At the HSE06 level, delafossite LuAgO₂ [R-3m, no. 166] shows a computed smallest valence-to-conduction band separation at the same k-point of 4.34 eV. At the HSE06 level, CaBeH4 [I41/amd] shows a computed smallest valence-to-conduction band separation at the same k-point of 5.59 eV. According to HSE06, KPd₂Te₃ [R-3m, no. 166] has a computed smallest valence-to-conduction band separation at the same k-point of 0.54 eV. According to HSE06, LaBiO₂Te [P3m1, no. 156] has a computed smallest valence-to-conduction band separation at the same k-point of 2.51 eV. At the HSE06 level, Tl₄Hg₃F₄ [Pmm2, no. 25] shows a computed smallest valence-to-conduction band separation at the same k-point of 1.41 eV. At the HSE06 level, KH₂Cl₃ [Imm2, no. 44] shows a computed smallest valence-to-conduction band separation at the same k-point of 7.08 eV. At the HSE06 level, Be4GaAsTe4 [R3m] shows a computed smallest valence-to-conduction band separation at the same k-point of 2.13 eV. At the HSE06 level, CaSc₂F₈ [C222, no. 21] shows a computed smallest valence-to-conduction band separation at the same k-point of 8.86 eV, a ρ_calc of 2.15 g/cm^3 and a signed distance to the hull of all other phases (positive above) of 79 meV per atom. At the HSE06 level, CsRbSnF₄ [Pnma, no. 62] shows a computed smallest valence-to-conduction band separation at the same k-point of 2.24 eV. At the HSE06 level, Hg3Sb2O2F8 [P-1] shows a computed smallest valence-to-conduction band separation at the same k-point of 1.85 eV. According to HSE06, Ca2BeWN4 [C2] has a computed smallest valence-to-conduction band separation at the same k-point of 4.07 eV. At the vdW-DF-cx level, TlInCl₂ [C2/m, no. 12] shows a computed smallest valence-to-conduction band separation at the same k-point of 1.80 eV. At the HSE06 level, KSnAs [P6₃mc, no. 186] shows a computed smallest valence-to-conduction band separation at the same k-point of 0.84 eV. At the HSE06 level, LuWN₃ [P2₁2₁2₁, no. 19] shows a computed smallest valence-to-conduction band separation at the same k-point of 1.69 eV. At the HSE06 level, chlorine trifluoride oxide [P-1, no. 2] shows a computed smallest valence-to-conduction band separation at the same k-point of 5.79 eV. At the HSE06 level, SeS2 [R-3m] shows a computed smallest valence-to-conduction band separation at the same k-point of 1.33 eV. According to HSE06, WSCl [F-43m, no. 216] has a computed smallest valence-to-conduction band separation at the same k-point of 1.93 eV. At the r2SCAN+U level, SrMnHf₂O₆ [R3, no. 146] shows a computed smallest valence-to-conduction band separation at the same k-point of 3.99 eV. At the HSE06 level, ordered Te₂I₀.₅Br₀.₅ [C2/m, no. 12] shows a computed smallest valence-to-conduction band separation at the same k-point of 0.73 eV. According to r²SCAN, NaMoF4 [P2/c] has a computed smallest valence-to-conduction band separation at the same k-point of 2.91 eV. According to HSE06, NiFeF₅ [P-1, no. 2] has a computed smallest valence-to-conduction band separation at the same k-point of 4.67 eV. According to HSE06, ThSeS [P-62m, no. 189] has a computed smallest valence-to-conduction band separation at the same k-point of 0.92 eV and a computed band gap including spin-orbit coupling of 0.74 eV. According to r²SCAN, Ba₇O₂(O₂)₅ [I4mm, no. 107] has a computed smallest valence-to-conduction band separation at the same k-point of 1.40 eV. At the PBE level, YInF₆ [Imma, no. 74] shows a computed smallest valence-to-conduction band separation at the same k-point of 5.68 eV.